- intermetallic FeRh₂Pt₈ in #12: r2SCAN energy above the ground-state hull 15 meV atom⁻¹, cohesive energy per atom 5.67 eV per atom, D(EF) 1.02 per eV per atom, band-structure Sommerfeld coefficient γ_band 26.4 mJ/(mol K²), density ρ 18.55 g/cm^3, E_form (SOC) -0.117 eV per atom
- intermetallic TiFePd₆ in #123: r2SCAN energy above the ground-state hull 1 meV atom⁻¹, cohesive energy per atom 4.66 eV per atom, D(EF) 0.37 per eV per atom, band-structure Sommerfeld coefficient γ_band 7.04 mJ/(mol K²), density ρ 10.56 g/cm^3
- intermetallic Au₂Zn₂Al in #59: r2SCAN energy above the ground-state hull 51 meV atom⁻¹, cohesive energy per atom 2.94 eV per atom, D(EF) 0.30 per eV per atom, band-structure Sommerfeld coefficient γ_band 3.50 mJ/(mol K²), density ρ 10.61 g/cm^3, E_form (SOC) -0.284 eV per atom
- magnesium tin oxide MgSnO₃ in #155: PBEsol lowest zone-center optical phonon frequency (negative if imaginary) 194.1 1/cm, direction-averaged CLTE at 300 K 7.311 ppm/°C, macroscopic Grüneisen parameter at 300 K 1.252, Cp at 300 K 95.30 J/(mol K), 298.15 K entropy 83.35 J/(mol K)
- intermetallic FeCu in #67: r2SCAN energy above the ground-state hull 65 meV atom⁻¹, cohesive energy per atom 4.21 eV per atom, D(EF) 0.47 per eV per atom, band-structure Sommerfeld coefficient γ_band 2.22 mJ/(mol K²), density ρ 8.45 g/cm^3
- Ca2Cu3AgSb4 in P-4m2: r2SCAN energy above the ground-state hull 61 meV atom⁻¹, cohesive energy per atom 3.31 eV per atom, D(EF) 0.25 per eV per atom, band-structure Sommerfeld coefficient γ_band 6.0 mJ/(mol K²), density ρ 6.42 g/cm^3, E_form (SOC) -0.417 eV per atom
- tungsten iron phosphide W₂Fe₃P in #194, (101̄0) slab, thickness t = 12.3 Å: PBEsol+DMFT linear specific heat coefficient γ 54.354 mJ/(mol K²)
- calcium iron silicide Ca₃Fe₄Si₄ in #217: r2SCAN energy above the ground-state hull 84 meV atom⁻¹, cohesive energy per atom 4.29 eV per atom, D(EF) 0.71 per eV per atom, band-structure Sommerfeld coefficient γ_band 18.6 mJ/(mol K²), density ρ 3.85 g/cm^3
- Sc₂GeS₅ in #12: a learned potential, harmonic, at constant volume, on a structure that the potential relaxed and DFT didn't harmonic phonon heat capacity at 298 K calculated with a machine-learned potential 176.0 J/(mol K)
- Sr2FeO3Br in P4/nmm: r2SCAN+U+rVV10 phonon contribution to the entropy (T = 50 K) 15.4 J/(mol K), phonon contribution to the entropy (T = 100 K) 56.7 J/(mol K), phonon contribution to the entropy (T = 200 K) 131.6 J/(mol K), phonon contribution to the entropy (T = 298 K) 188.3 J/(mol K), phonon contribution to the entropy (T = 600 K) 300.3 J/(mol K), phonon contribution to the entropy (T = 1000 K) 387.1 J/(mol K)
- CoNiSi in Pnma: r2SCAN, quasi-harmonic to first order, at constant pressure, with the electrons' part, if any heat capacity at constant pressure at 300 K (r2SCAN) 68.1 J/(mol K)
- Sr3GeO5 in P4/ncc: r2SCAN constant-volume heat capacity at 50 K 42.3 J/(mol K), constant-volume heat capacity at 100 K 99.9 J/(mol K), constant-volume heat capacity at 200 K 158.4 J/(mol K), constant-volume heat capacity at 298 K 184.5 J/(mol K), constant-volume heat capacity at 600 K 211.5 J/(mol K), constant-volume heat capacity at 1000 K 219.6 J/(mol K)